First-principles data

* LaRhPdGa$_{2}$ [P4/nmm, No. 129]: DFT-r2SCAN rigidity modulus 34.6 GPa, E-modulus 94.5 GPa, Poisson's ratio σ 0.36, density 8.45 g/cm³, bulk modulus 116 GPa, universal anisotropy 0.02
* IrO2 [P42/mnm]: B3LYP magnetic moment per atom 0.08 μB/atom
* Ag$_{2}$BeGeSe$_{4}$ [I-4, No. 82], Ge-on-Be antisite defect: r²SCAN with HSE06 band edges (remark: further charges may be stable) ZPL (h⁺ capture at q = +1) 0.86 eV, lattice reorganization energy λ (h⁺ capture, initial q = +1) 0.38 eV, mean phonon energy ħω for hole capture at q = +1 20 meV, lower bound on the Huang–Rhys factor S for hole capture in charge state +1 18.6, classical barrier height E$_{b}$ for nonradiative h⁺ capture at q = +1 0.15 eV, luminescence band maximum for radiative capture of a hole by the defect with charge +1 0.48 eV
* Ta4PtSi [P4/mcc]: DFT-r2SCAN second-order elastic constant C$_{11}$ 332 GPa, second-order elastic constant C$_{12}$ 208 GPa, second-order elastic constant C$_{13}$ 144 GPa, second-order elastic constant C$_{33}$ 445 GPa, second-order elastic constant C$_{44}$ 108 GPa, second-order elastic constant C$_{66}$ 114 GPa
* CsRbReS4 [P21/m]: r²SCAN+rVV10 Fermi-level density of states g(E$_{F}$) in the presence of SOC 0.49 per eV per atom
* Sr$_{2}$IrRuFe$_{2}$Ge$_{4}$ [C222, No. 21]: LDA+SOC computed energy gap 0.00 eV
* Cu2CdGeSe2S2 [C2], Ge vacancy, in the growth that favours it most: r²SCAN with HSE06 band edges E$_{f}$(q = -2, E$_{F}$ = E$_{VBM}$) 5.24 eV, E$_{f}$(q = -4, E$_{F}$ = E$_{VBM}$) 8.09 eV
* Bi2CuMnO6 [C2/m]: r²SCAN+U enthalpy of formation -1.36 eV atom⁻¹
* Sr2PdIn3 [Cm]: DFT-PBEsol v$_{L}$ (polycrystal) 3.445 km s⁻¹, speed of sound (shear waves, polycrystal) 1.841 km s⁻¹, Debye temperature from elastic constants 204.8 K
* CaSn$_{3}$Cl$_{8}$ [R-3m, No. 166]: r²SCAN+rVV10 electron affinity E$_{EA}$ of the free-standing monolayer 3.89 eV, layer thickness d (between outermost atomic centres) 3.04 Å, single-layer strain on separation from the parent crystal -2.0 %, interlayer distance in the bulk crystal 5.43 Å, shortest interlayer contact 3.54 Å
* ScSnNbO$_{6}$ [P4$_{2}$nm, No. 102]: DFT-HSE06 high-frequency dielectric constant 4.47, RI 2.11, birefringence magnitude 0.120, normal-incidence reflectivity from ε$_{∞}$ 0.128, electronic polarisability 13.8 Å³ per formula unit
* Zn$_{3}$GaAlSe$_{6}$ [R3, No. 146], T = 600 K: DFT-r2SCAN lattice contribution to the thermal conductivity 3.0 W/mK, lattice contribution to thermal conductivity in the isotopically pure limit 3.1 W/mK, lattice thermal conductivity of a polycrystal with 100 nm grains 1.8 W/mK, thermal diffusivity due to phonons 1.8 mm²/s, C$_{V}$ 1.70 MJ/(m³ K), heat-capacity-weighted anharmonic phonon linewidth as a percentage of frequency 3.2
* La$_{2}$Mg$_{3}$Pd$_{2}$ [C2/m, No. 12]: DFT-r2SCAN computed energy gap 0.00 eV
* gamma-BiB$_{3}$O$_{6}$, H interstitial, growth conditions giving the lowest defect formation energy: r²SCAN with HSE06 band edges E$_{f}$(q = +1, E$_{F}$ = E$_{VBM}$) -1.70 eV, E$_{f}$(q = 0, E$_{F}$ = E$_{VBM}$) 2.40 eV, E$_{f}$(q = -1, E$_{F}$ = E$_{VBM}$) 5.95 eV
* CoFe3Sb2(PO4)6 [R3]: r²SCAN+U m$_{h}$ (∥ ab) 5.3 m_0, m$_{h}$* along c 5.9 m_0
* Rb$_{2}$SrV$_{2}$O$_{6}$ [I4/mmm, No. 139]: DFT-r2SCAN mean atomic volume 14.9 A^3/atom
* L12-ordered CrPt$_{3}$: r²SCAN+D4 enthalpy of formation -0.33 eV atom⁻¹
* NaCaGeO$_{3}$(OH) [P2$_{1}$, No. 4]: DFT-r2SCAN hole mass 7° off [101] 6.3 m_0, effective hole mass parallel to b 7.7 m_0, hole mass 7° off [10−1] 9.7 m_0
* SrBiBS4 [C2/m]: r²SCAN+rVV10 effective mass of electrons 0.57 m_0
* Sn2Te3 [P-1]: r²SCAN+rVV10 Te–Te nearest-neighbor distance 2.78 Å, shortest Sn–Te bond length 2.91 Å
* MgNi$_{8}$ [I4/mmm, No. 139], opposite spins on successive (001) layers: N12 (remark: doubtful: it includes the strain energy of another functional's geometry) total energy relative to the FM-initialised calculation 14.60 meV per Ni atom
* ZrPd$_{3}$ [Pm-3m, No. 221]: DFT-r2SCAN bulk modulus B$_{0}$ 187 GPa
* CdInAsS [R3m]: r²SCAN+rVV10 normalized first moment of the occupied As 4s projected density of states about the VBM -10.40 eV, As 4p electron count per atom (filled states) 4.0, normalized first moment of the occupied As 4p projected density of states about the VBM -2.20 eV, S 3p electron count per atom (filled states) 5.0, normalized first moment of the occupied S 3p projected density of states about the VBM -3.05 eV
* TiSe$_{2}$ [R-3m, No. 166]: r²SCAN+rVV10 (remark: has imaginary modes; may be too low, without LO-TO splitting) ω$_{max}$ 320 cm^-1
* ullmannite-type PdSbS: DFT-r2SCAN mean atoms-in-molecules (AIM) charge on Pd -0.09 e, mean atoms-in-molecules (AIM) charge on Sb 0.82 e, mean atoms-in-molecules (AIM) charge on S -0.73 e
* BaGa3Al [I4mm], (100) surface, 13.6 Å film: DFT-HSE06 (remark: doubtful: it includes the strain energy of another functional's geometry) surface formation energy 0.76 J/m2
* CuTi$_{4}$N$_{3}$ [P6$_{3}$/mmc, No. 194]: DFT-r2SCAN partial DOS of Cu 3d states at E$_{F}$ per eV and Cu atom 0.18, partial DOS of Ti 3d states at E$_{F}$ per eV and Ti atom 0.60, partial DOS of N 2p states at E$_{F}$ per eV and N atom 0.067
* N$_{2}$O$_{4}$ [P-1, No. 2]: r²SCAN+rVV10 energy above the convex hull 13 meV per atom, E$_{coh}$ 3.72 eV atom⁻¹, density 2.06 g/cm³; vs experimental value: N2O4 (solid, Im-3): density = 1.979 g/cm³ (78 K)
* (0001) NdAu₃Al₇ surface [R3̄c, rhombohedral], 3 Al termination above Nd: DFT-r2SCAN electron work function 3.67 eV
* Ba$_{2}$P$_{2}$S$_{6}$ [P2$_{1}$/c, No. 14]: r²SCAN+rVV10 barium phonon band centre 81 cm^-1, phosphorus phonon band centre 420 cm^-1, sulfur phonon band centre 235 cm^-1
* CsScS$_{2}$ [P6$_{3}$/mmc, No. 194]: DFT (LDA) G$_{VRH}$ 33.20 GPa, Young's modulus (Voigt–Reuss–Hill average) 83.26 GPa, elastic stiffness coefficient c$_{11}$ 94.22 GPa, elastic stiffness coefficient c$_{12}$ 34.08 GPa, elastic stiffness coefficient c$_{13}$ 33.19 GPa
* C$_{36}$H$_{26}$N$_{8}$ [P-1, No. 2]: r²SCAN+rVV10 effective mass of electrons 1.90 m_0